First-principles data

crystal	space group	case	theory	remark	result	experimental value
orthorhombic ZnGeN2	Pna2_1	+0.75% biaxial strain in the (001) plane	DFT (r2SCAN)	-	wavenumber of the lowest-lying optical phonon at the Brillouin zone centre (negative if imaginary) 131.1 1/cm; mean electronic dielectric constant ε_∞ 5.555; orientationally averaged refractive index in the long-wavelength limit 2.357	ZnGeN2 (Pna21): refractive index 2.46 (film, at 632.8 nm, along c, ellipsometry)
half-Heusler LiInSn	F-43m	-	DFT (r2SCAN)	-	density of states at the Fermi level with spin-orbit coupling 0.05 per eV per atom	-
Nb3IrRu2	P4/mmm	-	DFT (r2SCAN)	-	wavenumber of the lowest-lying optical phonon at the Brillouin zone centre (negative if imaginary) 58.74 1/cm	-
AgAlS2	R-3m	-	DFT (r2SCAN)	-	mean force-constant self-term for Ag 85 N/m; mean force-constant self-term for Al 149 N/m; mean force-constant self-term for S 168 N/m	-
MgO	-	N_O-Na_Mg complex	PBE0	-	complex binding energy for (N_O-Na_Mg)[+3] from N_O[+3] + Na_Mg[0] (positive means attraction) 2.27 eV; complex binding energy for (N_O-Na_Mg)[0] from N_O[+1] + Na_Mg[-1] (positive means attraction) 0.70 eV; complex binding energy for (N_O-Na_Mg)[-1] from N_O[0] + Na_Mg[-1] (positive means attraction) 0.15 eV; complex binding energy for (N_O-Na_Mg)[-2] from N_O[-1] + Na_Mg[-1] (positive means attraction) -0.92 eV	-
SnCl2	Fm-3m	-	vdW-DF-cx	-	energy per atom referenced to the Pnma structure 63.12 meV/atom	-
YScMg	I4mm	-	DFT (r2SCAN)	-	⟨q_Bader⟩(Mg) -0.80 e	-
C14H18BrNOS	P2_1	-	r2SCAN+rVV10	-	volume per atom 9.9 A^3/atom	-
MgAl2SiN4	I-42m	-	the RPA on formation and cohesion (on r2SCAN's orbitals)	-	atomisation energy per atom within the random phase approximation (RPA) 5.34 eV atom⁻¹; formation energy in the random phase approximation -1.42 eV atom⁻¹	-
GdTi0.25Al0.75O3	Pnma	substitutionally disordered alloy	hybrid DFT (HSE06)	-	calculated bandgap 2.48 eV	-
Ga4Al2AsSb5	C2	-	hybrid DFT (HSE06)	-	lattice parameter a 13.57 Å; unit-cell parameter b 6.064 Å; c 8.595 Å; ρ 5.032 g/cm^3; average distance from each atom to its closest neighbor 2.580 Å; ∠(a, c) of the conventional cell 108.5 °	-
Ba2AuInO4	P4/mmm	-	r2SCAN shifted to the HSE06 gap	-	refractive index perpendicular to the c axis at 589 nm 2.10; c-axis refractive index at 589 nm 2.22	-
Al3P2Sb	P3m1	-1.6% uniaxial strain along [11-20]	r2SCAN0	-	calculated smallest direct gap 2.326 eV	-
Sr7Pd4O15	Pc	-	DFT (r2SCAN)	-	bulk/shear modulus ratio 2.21; compressional wave velocity 5.47 km/s; S-wave velocity V_S 2.90 km/s; average sound velocity 3.24 km/s; Debye temperature 400 K; lower limit of lattice thermal conductivity 1.1 W m⁻¹ K⁻¹	-
Ba2PbSnO6	C2/m	-	DFT-PBEsol	without LO-TO splitting	maximum zone-center phonon frequency (no LO-TO splitting) 661 1/cm	-
Ca4AsNSe	I4mm	-	r2SCAN + SOC	-	spin-orbit-induced spin splitting in the valence band 0.00 meV; conduction-electron spin splitting 0.00 meV	-
amorphous Co89P11	-	-	DFT (r2SCAN)	a learned potential made the glass; some cells are partly ordered	mass density 8.48 g/cm^3	-
WS2	-	isolated sheet, +1% biaxial strain in its plane	DFT (r2SCAN)	without LO-TO splitting	maximum zone-center phonon frequency (no LO-TO splitting) 432 1/cm	-
Ag2Al2TeS3	C2	-	hybrid DFT (HSE06)	-	calculated bandgap 2.60 eV	-
InVO4-III	-	-1.6% uniaxial strain along [100]	HSE06+BSE	-	binding energy of the lowest Q = 0 exciton 1.086 eV; E_opt (first bright exciton) 3.809 eV; 589 nm refractive index with excitonic contributions included 2.096	-
barberiite (NH4BF4)	-	-	r2SCAN+rVV10	-	energy above hull (E_hull) 0.0 meV/atom; atomisation energy per atom 4.31 eV atom⁻¹; ρ 2.06 g/cm^3	density 1.871 g/cm³ (orthorhombic, 288 K)
ZnMnSe2	P3m1	-	DFT (r2SCAN)	-	phonon cut-off frequency ν_max 251 1/cm; average phonon wavenumber 151 1/cm; T_D derived from the average phonon frequency 290 K; width of the largest phonon bandgap 0 1/cm; ZPVE 28.1 meV/atom; isochoric specific heat capacity (298 K) 0.340 J/g·K	-
MnRhSi	Pnma	-	DFT (r2SCAN)	-	max. atomic moment 3.76 Bohr magnetons; saturation magnetization 1.07 T; unsigned degree of spin polarisation at E_F 7 %; energy of the lowest non-ferromagnetic order relative to the ferromagnetic state 4 meV per magnetic atom	-
HfCoSi	Pnma	-	DFT (r2SCAN)	-	net spin moment 0.27 μ_B/atom	-